compound	space group	system	method	remark	result
rhombohedral CdAl₄As₄Se	R3m	electron transport	HSE06 with spin–orbit coupling	-	thermoelectric power (TEP) at 900 K with doping of 1e+18 per cubic centimetre -620 uV/K; thermoelectric power (TEP) at 900 K with doping of 1e+19 per cubic centimetre -422 uV/K; thermoelectric power (TEP) at 900 K with doping of 1e+20 per cubic centimetre -230 uV/K; thermoelectric power (TEP) at 900 K with doping of 1e+21 per cubic centimetre -82 uV/K
monoclinic BaPd(SeO₃)₂	C2/c	electron transport	HSE06 with spin–orbit coupling	-	thermoelectric power (TEP) at 900 K with doping of 1e+18 per cubic centimetre -792 uV/K; thermoelectric power (TEP) at 900 K with doping of 1e+19 per cubic centimetre -594 uV/K; thermoelectric power (TEP) at 900 K with doping of 1e+20 per cubic centimetre -395 uV/K; thermoelectric power (TEP) at 900 K with doping of 1e+21 per cubic centimetre -191 uV/K
hexagonal KZnAs	P6₃/mmc	electron transport	HSE06 with spin–orbit coupling	-	thermoelectric power (TEP) at 900 K with doping of 1e+18 per cubic centimetre -388 uV/K; thermoelectric power (TEP) at 900 K with doping of 1e+19 per cubic centimetre -205 uV/K; thermoelectric power (TEP) at 900 K with doping of 1e+20 per cubic centimetre -110 uV/K
ilmenite-type CuVO₃	R-3	p-type carriers	HSE06 with spin–orbit coupling	-	thermoelectric power (TEP) at 900 K with doping of 1e+18 per cubic centimetre 479 uV/K; thermoelectric power (TEP) at 900 K with doping of 1e+19 per cubic centimetre 693 uV/K; thermoelectric power (TEP) at 900 K with doping of 1e+20 per cubic centimetre 502 uV/K; thermoelectric power (TEP) at 900 K with doping of 1e+21 per cubic centimetre 303 uV/K
B3 beryllium telluride	-	p-type carriers	r²SCAN with spin–orbit coupling	-	thermoelectric power (TEP) at 900 K with doping of 1e+18 per cubic centimetre 595 uV/K; thermoelectric power (TEP) at 900 K with doping of 1e+19 per cubic centimetre 398 uV/K; thermoelectric power (TEP) at 900 K with doping of 1e+20 per cubic centimetre 212 uV/K; thermoelectric power (TEP) at 900 K with doping of 1e+21 per cubic centimetre 82 uV/K
orthorhombic Ag₂S₃	Fdd2	electron transport	HSE06 with spin–orbit coupling	-	thermoelectric power (TEP) at 900 K with doping of 1e+18 per cubic centimetre -713 uV/K; thermoelectric power (TEP) at 900 K with doping of 1e+19 per cubic centimetre -515 uV/K; thermoelectric power (TEP) at 900 K with doping of 1e+20 per cubic centimetre -321 uV/K; thermoelectric power (TEP) at 900 K with doping of 1e+21 per cubic centimetre -147 uV/K
tetragonal AgIn₂AsTe₂	I-4m2	electron transport	HSE06 with spin–orbit coupling	-	thermoelectric power (TEP) at 900 K with doping of 1e+18 per cubic centimetre -191 uV/K; thermoelectric power (TEP) at 900 K with doping of 1e+19 per cubic centimetre -130 uV/K
Sb2O2(SO4)	P21212	electrons	r²SCAN with spin–orbit coupling	-	thermoelectric power (TEP) at 900 K with doping of 1e+18 per cubic centimetre -769 uV/K; thermoelectric power (TEP) at 900 K with doping of 1e+19 per cubic centimetre -571 uV/K; thermoelectric power (TEP) at 900 K with doping of 1e+20 per cubic centimetre -374 uV/K; thermoelectric power (TEP) at 900 K with doping of 1e+21 per cubic centimetre -187 uV/K
ZnSnSbAs	Cc	electrons	r²SCAN with spin–orbit coupling	The undoped crystal's own electrons and holes change the coefficient by 10 μV/K or more up to 10¹⁸ per cm³ at 600 K and up to 10¹⁹ at 900 K, and the second set's often at heavier doping and lower temperature too. Those values hang on the gap, and on giving electrons and holes the same relaxation time. r2SCAN usually makes a gap too narrow. HSE06 gives these bands a gap of 0.45 eV	thermoelectric power (TEP) at 900 K with doping of 1e+18 per cubic centimetre -134 uV/K; thermoelectric power (TEP) at 900 K with doping of 1e+19 per cubic centimetre -217 uV/K; thermoelectric power (TEP) at 900 K with doping of 1e+20 per cubic centimetre -176 uV/K
monoclinic Sb₂SeS₂	C2/m	p-type carriers	r²SCAN with spin–orbit coupling	The undoped crystal's own electrons and holes change the coefficient by 10 μV/K or more up to 10¹⁸ per cm³ at 900 K, and the second set's often at heavier doping and lower temperature too. Those values hang on the gap, and on giving electrons and holes the same relaxation time. r2SCAN usually makes a gap too narrow. HSE06 gives these bands a gap of 1.36 eV	thermoelectric power (TEP) at 900 K with doping of 1e+18 per cubic centimetre 562 uV/K; thermoelectric power (TEP) at 900 K with doping of 1e+19 per cubic centimetre 510 uV/K; thermoelectric power (TEP) at 900 K with doping of 1e+20 per cubic centimetre 318 uV/K; thermoelectric power (TEP) at 900 K with doping of 1e+21 per cubic centimetre 144 uV/K
orthorhombic calcium indium oxide	Cmcm	electron transport	HSE06 with spin–orbit coupling	-	thermoelectric power (TEP) at 900 K with doping of 1e+18 per cubic centimetre -469 uV/K; thermoelectric power (TEP) at 900 K with doping of 1e+19 per cubic centimetre -274 uV/K; thermoelectric power (TEP) at 900 K with doping of 1e+20 per cubic centimetre -108 uV/K
monoclinic Ca₂Ti₂SnO₈	C2/m	electron transport	HSE06 with spin–orbit coupling	-	thermoelectric power (TEP) at 900 K with doping of 1e+18 per cubic centimetre -787 uV/K; thermoelectric power (TEP) at 900 K with doping of 1e+19 per cubic centimetre -589 uV/K; thermoelectric power (TEP) at 900 K with doping of 1e+20 per cubic centimetre -390 uV/K; thermoelectric power (TEP) at 900 K with doping of 1e+21 per cubic centimetre -192 uV/K
NaCl-type terbium monobismuthide	-	electron transport	r²SCAN with spin–orbit coupling	The undoped crystal's own electrons and holes change the coefficient by 10 μV/K or more up to 10²¹ per cm³ at 300 K, up to 10²¹ at 600 K and up to 10²¹ at 900 K, and the second set's often at heavier doping and lower temperature too. Those values hang on the overlap, and on giving electrons and holes the same relaxation time. r2SCAN can close a real gap. In the DFT code and without spin-orbit coupling, HSE06 gives these bands no gap	thermoelectric power (TEP) at 900 K with doping of 1e+18 per cubic centimetre -18 uV/K; thermoelectric power (TEP) at 900 K with doping of 1e+19 per cubic centimetre -18 uV/K; thermoelectric power (TEP) at 900 K with doping of 1e+20 per cubic centimetre -19 uV/K; thermoelectric power (TEP) at 900 K with doping of 1e+21 per cubic centimetre -25 uV/K
tetragonal niobium monoarsenide	I4₁md	electron transport	HSE06 with spin–orbit coupling	-	thermoelectric power (TEP) at 900 K with doping of 1e+18 per cubic centimetre -4 uV/K; thermoelectric power (TEP) at 900 K with doping of 1e+19 per cubic centimetre -7 uV/K; thermoelectric power (TEP) at 900 K with doping of 1e+20 per cubic centimetre -30 uV/K; thermoelectric power (TEP) at 900 K with doping of 1e+21 per cubic centimetre -102 uV/K
orthorhombic Ba₂PdF₆	Cmce	electron transport	HSE06 with spin–orbit coupling	The electrons are so heavy that they may hop rather than move in bands, which the calculation assumes	thermoelectric power (TEP) at 900 K with doping of 1e+18 per cubic centimetre -810 uV/K; thermoelectric power (TEP) at 900 K with doping of 1e+19 per cubic centimetre -611 uV/K; thermoelectric power (TEP) at 900 K with doping of 1e+20 per cubic centimetre -412 uV/K; thermoelectric power (TEP) at 900 K with doping of 1e+21 per cubic centimetre -208 uV/K
monoclinic CuInTeS	Cc	p-type carriers	r²SCAN with spin–orbit coupling	The undoped crystal's own electrons and holes change the coefficient by 10 μV/K or more up to 10¹⁸ per cm³ at 600 K and up to 10¹⁹ at 900 K, and the second set's often at heavier doping and lower temperature too. Those values, of which some even have their sign reversed, hang on the gap, and on giving electrons and holes the same relaxation time. r2SCAN usually makes a gap too narrow. HSE06 gives these bands a gap of 1.00 eV	thermoelectric power (TEP) at 900 K with doping of 1e+18 per cubic centimetre -137 uV/K; thermoelectric power (TEP) at 900 K with doping of 1e+19 per cubic centimetre 309 uV/K; thermoelectric power (TEP) at 900 K with doping of 1e+20 per cubic centimetre 322 uV/K; thermoelectric power (TEP) at 900 K with doping of 1e+21 per cubic centimetre 154 uV/K
pyrochlore Tl₂Pt₂O₇	-	p-type carriers	HSE06 with spin–orbit coupling	-	thermoelectric power (TEP) at 900 K with doping of 1e+18 per cubic centimetre 691 uV/K; thermoelectric power (TEP) at 900 K with doping of 1e+19 per cubic centimetre 494 uV/K; thermoelectric power (TEP) at 900 K with doping of 1e+20 per cubic centimetre 300 uV/K; thermoelectric power (TEP) at 900 K with doping of 1e+21 per cubic centimetre 135 uV/K
monoclinic Sr₂(O₂)F₂	C2/m	p-type carriers	HSE06 with spin–orbit coupling	-	thermoelectric power (TEP) at 900 K with doping of 1e+18 per cubic centimetre 766 uV/K; thermoelectric power (TEP) at 900 K with doping of 1e+19 per cubic centimetre 568 uV/K; thermoelectric power (TEP) at 900 K with doping of 1e+20 per cubic centimetre 370 uV/K; thermoelectric power (TEP) at 900 K with doping of 1e+21 per cubic centimetre 180 uV/K
triclinic potassium biselenite	P-1	p-type carriers	r²SCAN with spin–orbit coupling	-	thermoelectric power (TEP) at 900 K with doping of 1e+18 per cubic centimetre 791 uV/K; thermoelectric power (TEP) at 900 K with doping of 1e+19 per cubic centimetre 592 uV/K; thermoelectric power (TEP) at 900 K with doping of 1e+20 per cubic centimetre 394 uV/K; thermoelectric power (TEP) at 900 K with doping of 1e+21 per cubic centimetre 192 uV/K
monoclinic In₆Se₇	P2₁/m	electron transport	HSE06 with spin–orbit coupling	-	thermoelectric power (TEP) at 900 K with doping of 1e+18 per cubic centimetre -111 uV/K; thermoelectric power (TEP) at 900 K with doping of 1e+19 per cubic centimetre -252 uV/K; thermoelectric power (TEP) at 900 K with doping of 1e+20 per cubic centimetre -192 uV/K; thermoelectric power (TEP) at 900 K with doping of 1e+21 per cubic centimetre -64 uV/K
tetragonal MgCd₂ZnSe₄	I-4	p-type carriers	r²SCAN with spin–orbit coupling	-	thermoelectric power (TEP) at 900 K with doping of 1e+18 per cubic centimetre 702 uV/K; thermoelectric power (TEP) at 900 K with doping of 1e+19 per cubic centimetre 504 uV/K; thermoelectric power (TEP) at 900 K with doping of 1e+20 per cubic centimetre 310 uV/K; thermoelectric power (TEP) at 900 K with doping of 1e+21 per cubic centimetre 145 uV/K
trigonal Ho₂O₂(CN₂)	P-3m1	p-type carriers	r²SCAN with spin–orbit coupling	-	thermoelectric power (TEP) at 900 K with doping of 1e+18 per cubic centimetre 837 uV/K; thermoelectric power (TEP) at 900 K with doping of 1e+19 per cubic centimetre 639 uV/K; thermoelectric power (TEP) at 900 K with doping of 1e+20 per cubic centimetre 441 uV/K; thermoelectric power (TEP) at 900 K with doping of 1e+21 per cubic centimetre 244 uV/K
β-RuP4	P-1	holes	r²SCAN with spin–orbit coupling	The undoped crystal's own electrons and holes change the coefficient by 10 μV/K or more up to 10¹⁸ per cm³ at 900 K, and the second set's often at heavier doping and lower temperature too. Those values hang on the gap, and on giving electrons and holes the same relaxation time. r2SCAN usually makes a gap too narrow. HSE06 gives these bands a gap of 1.92 eV	thermoelectric power (TEP) at 900 K with doping of 1e+18 per cubic centimetre 731 uV/K; thermoelectric power (TEP) at 900 K with doping of 1e+19 per cubic centimetre 550 uV/K; thermoelectric power (TEP) at 900 K with doping of 1e+20 per cubic centimetre 353 uV/K; thermoelectric power (TEP) at 900 K with doping of 1e+21 per cubic centimetre 163 uV/K
trigonal thulium(III) hydride	P-3c1	electron transport	r²SCAN with spin–orbit coupling	The undoped crystal's own electrons and holes change the coefficient by 10 μV/K or more up to 10¹⁹ per cm³ at 300 K, up to 10²⁰ at 600 K and up to 10²⁰ at 900 K, and the second set's often at heavier doping and lower temperature too. Those values, of which some even have their sign reversed, hang on the gap, and on giving electrons and holes the same relaxation time. r2SCAN can close a real gap. In the DFT code and without spin-orbit coupling, HSE06 gives these bands a gap of 0.12 eV	thermoelectric power (TEP) at 900 K with doping of 1e+18 per cubic centimetre 8 uV/K; thermoelectric power (TEP) at 900 K with doping of 1e+19 per cubic centimetre -1 uV/K; thermoelectric power (TEP) at 900 K with doping of 1e+20 per cubic centimetre -72 uV/K